Calculated properties

With r2SCAN, we obtain for strontium metatantalate in P4/mmm a 298 K rms displacement ⟨u_c²⟩^(1/2) of strontium atoms of 0.077 angstrom, a Sr RMS displacement ⊥ c at 298 K of 0.078 angstrom, a 298 K rms displacement ⟨u_c²⟩^(1/2) of tantalum atoms of 0.060 angstrom, a Ta RMS displacement ⊥ c at 298 K of 0.056 angstrom, a 298 K rms displacement ⟨u_c²⟩^(1/2) of oxygen atoms of 0.092 angstrom and an O RMS displacement ⊥ c at 298 K of 0.091 angstrom.
With r2SCAN, we obtain for tin germanide (Sn3Ge) in P-4m2 a 298 K rms displacement ⟨u_c²⟩^(1/2) of tin atoms of 0.108 angstrom, a Sn RMS displacement ⊥ c at 298 K of 0.111 angstrom, a 298 K rms displacement ⟨u_c²⟩^(1/2) of germanium atoms of 0.110 angstrom and a Ge RMS displacement ⊥ c at 298 K of 0.108 angstrom.
Calculations on lithium cerium oxide (LiCeO2) in P2_1/c with r2SCAN+U yield a u_rms(Li) along a at 298 K of 0.100 angstrom, an RMS atomic displacement (Li, b axis, 298 K) of 0.093 angstrom, a 298 K rms displacement ⟨u_c²⟩^(1/2) of lithium atoms of 0.151 angstrom, a u_rms(Ce) along a at 298 K of 0.069 angstrom, an RMS atomic displacement (Ce, b axis, 298 K) of 0.068 angstrom and a 298 K rms displacement ⟨u_c²⟩^(1/2) of cerium atoms of 0.072 angstrom.
Calculations on Cu2ZnSiS4 in Pc with r2SCAN yield a u_rms(Si) along a at 298 K of 0.079 angstrom, an RMS atomic displacement (Si, b axis, 298 K) of 0.081 angstrom, a 298 K rms displacement ⟨u_c²⟩^(1/2) of silicon atoms of 0.080 angstrom, a u_rms(S) along a at 298 K of 0.085 angstrom, an RMS atomic displacement (S, b axis, 298 K) of 0.089 angstrom and a 298 K rms displacement ⟨u_c²⟩^(1/2) of sulfur atoms of 0.086 angstrom.